HfMgPd2Sb2 in I-42d, no. 122; r2SCAN; pressure coefficient of the band gap dE_g/dP 3.2 meV/GPa; calculated volumetric deformation potential of the energy gap -0.35 eV; calculated dE_g^dir/d ln V 0.48 eV; K 109 GPa
Ir5TaTi4 in P4/mmm, no. 123; r2SCAN; V_zz(Ta) 1.12 ×10²¹ V/m²; EFG asymmetry (Ta) 0.00; absolute value of the nuclear quadrupole coupling constant of tantalum 86.2 MHz; highest-frequency Ta NQR line 18.5 MHz
BaTiTe3 in P63/mmc; r2SCAN+rVV10; absorptive part ε_2 of the interband dielectric function averaged from 800 to 2500 nm 12
BeMgTe2 in Pmn21, no. 31; r2SCAN+rVV10; mean phonon frequency ⟨ω⟩ for Mg atoms 239 1/cm; mean phonon frequency ⟨ω⟩ for Be atoms 402 1/cm; mean phonon frequency ⟨ω⟩ for Te atoms 105 1/cm
Ti4Ni2Pd3 in C2/m; r2SCAN; Ti 3d partial density of states at the Fermi level per eV per Ti atom 1.27; Ni 3d partial density of states at the Fermi level per eV per Ni atom 0.52; Pd 4d partial density of states at the Fermi level per eV per Pd atom 0.23
BiFeO3 in C2/m; r2SCAN+U; number of 2p electrons per oxygen atom in filled states 5.1; O 2p-band center vs. VBM (occupied states) -2.70 eV
Bi3LaTe6 in P21/m, no. 11, Te monovacancy (V_{Te}), 2e (0.12, 0.25, 0.48); r2SCAN+rVV10 with HSE06 band edges (remark: further charges may be stable); ZPL energy for hole capture by the +1 charge state 0.62 eV; reorganization energy for hole capture by the q = +1 defect 0.34 eV; average vibrational quantum for hole capture by a center of charge +1 10 meV; lower bound on the HR factor for hole capture at charge +1 33.8; classical barrier ΔE_b for non-radiative hole capture in the +1 charge state 0.06 eV
BaCuO7V2 in Pnma, no. 62; r2SCAN; electron mass parallel to the b-axis 4.5 m0; m_e* along c 9.6 m0
BeSb2Sn in I-42d, no. 122, at 300 kelvin; r2SCAN+rVV10; phonon frequency at 50% of cumulative κ_lat (grain size 100 nm) 59 1/cm; phonon frequency at 90% of cumulative κ_lat (grain size 100 nm) 113 1/cm
chalcopyrite NaPN2 in I-42d; diffusion Monte Carlo on cohesion (with LDA's fixed nodes); cohesive energy E_coh from diffusion quantum Monte Carlo 4.32 eV atom⁻¹
ordered Sr2PBr0.5I0.5 in R-3m, no. 166; HSE06; calculated smallest direct gap 2.482 eV
Al4Ba6O15Y2 in P2/c, no. 13; r2SCAN; mean atomic volume 15.7 Å^3/atom
O6PtSbSr2 in C2/m, no. 12, (20-1) surface plane, top layer half a layer of O, then half a layer of Sb, half a layer of O and Sr; r2SCAN; vertical relaxation of surface oxygen (negative towards the centre of the slab) 0.05 angstrom
Ti2AlN(0001) on cubic HfO2(111); r2SCAN+rVV10; shortest interatomic distance across the interface 2.06 angstrom; potential step due to the interface dipole 1.33 eV
Nb3Ge(110) contact to CsCl(110); r2SCAN+rVV10 with HSE06 band edges (remark: this method failed a lab check: a barrier's change between two metals on one substrate); electron Schottky barrier 1.52 eV; hole Schottky barrier 5.07 eV
KLa4Te5 in Immm; r2SCAN+rVV10; centre of gravity of the occupied Te 5s states with respect to the Fermi energy -11.93 eV; number of 5p electrons per tellurium atom in filled states 4.5; centre of gravity of the occupied Te 5p states with respect to the Fermi energy -3.62 eV